DFT results

Compound  Symmetry  Functional  Result
ZrTa(PO4)3  R3c  r²SCAN  single-crystal elastic constant C11 216 GPa; single-crystal elastic constant C12 110 GPa; single-crystal elastic constant C13 85.5 GPa; single-crystal elastic constant C33 76.9 GPa; single-crystal elastic constant C44 57.3 GPa; single-crystal elastic constant C14 -15.5 GPa
Sr2PdIrO6  C2/m  r²SCAN  single-crystal elastic constant C44 81.1 GPa; single-crystal elastic constant C55 24.2 GPa; single-crystal elastic constant C66 16.7 GPa; single-crystal elastic constant C15 -2.8 GPa; single-crystal elastic constant C25 6.3 GPa; single-crystal elastic constant C35 31.8 GPa
MgV4O10  P-1  r2SCAN+U  single-crystal elastic constant C11 120 GPa; single-crystal elastic constant C12 35.2 GPa; single-crystal elastic constant C13 47.1 GPa; single-crystal elastic constant C22 164 GPa; single-crystal elastic constant C23 19.8 GPa; single-crystal elastic constant C33 194 GPa
Np2Mo3Si4  P21/c  r²SCAN  single-crystal elastic constant C11 275 GPa; single-crystal elastic constant C12 101 GPa; single-crystal elastic constant C13 90.3 GPa; single-crystal elastic constant C22 277 GPa; single-crystal elastic constant C23 87.2 GPa; single-crystal elastic constant C33 301 GPa
Co2Ni2Pt  C2/m  r²SCAN  single-crystal elastic constant C44 122 GPa; single-crystal elastic constant C55 79.3 GPa; single-crystal elastic constant C66 140 GPa; single-crystal elastic constant C15 32.8 GPa; single-crystal elastic constant C25 -26.8 GPa; single-crystal elastic constant C35 -36.4 GPa
Ti4GaAsN2  P-6m2  r²SCAN  single-crystal elastic constant C11 292 GPa; single-crystal elastic constant C12 98.9 GPa; single-crystal elastic constant C13 114 GPa; single-crystal elastic constant C33 326 GPa; single-crystal elastic constant C44 138 GPa
AgZn2BO4  I-42m  r²SCAN  single-crystal elastic constant C11 248 GPa; single-crystal elastic constant C12 160 GPa; single-crystal elastic constant C13 142 GPa; single-crystal elastic constant C33 165 GPa; single-crystal elastic constant C44 59.2 GPa; single-crystal elastic constant C66 67.5 GPa
La4Pt3Cu  Pm  r²SCAN  single-crystal elastic constant C44 19.1 GPa; single-crystal elastic constant C55 15.8 GPa; single-crystal elastic constant C66 28.1 GPa; single-crystal elastic constant C15 -2.8 GPa; single-crystal elastic constant C25 0.0 GPa; single-crystal elastic constant C35 3.1 GPa
La3Mg2Ga9  Immm  r²SCAN  single-crystal elastic constant C11 140 GPa; single-crystal elastic constant C12 51.0 GPa; single-crystal elastic constant C13 37.4 GPa; single-crystal elastic constant C22 93.5 GPa; single-crystal elastic constant C23 45.4 GPa; single-crystal elastic constant C33 110 GPa
Ca3Mg2Pt3In  Amm2  r²SCAN  single-crystal elastic constant C11 99.5 GPa; single-crystal elastic constant C12 57.4 GPa; single-crystal elastic constant C13 62.2 GPa; single-crystal elastic constant C22 107 GPa; single-crystal elastic constant C23 48.3 GPa; single-crystal elastic constant C33 111 GPa
C12H12F6N4Si  P-1  r2SCAN+rVV10  single-crystal elastic constant C45 11.2 GPa; single-crystal elastic constant C46 -6.3 GPa; single-crystal elastic constant C56 -11.9 GPa
NbPd4Pt  Cmmm  r²SCAN  single-crystal elastic constant C11 287 GPa; single-crystal elastic constant C12 168 GPa; single-crystal elastic constant C13 171 GPa; single-crystal elastic constant C22 276 GPa; single-crystal elastic constant C23 162 GPa; single-crystal elastic constant C33 290 GPa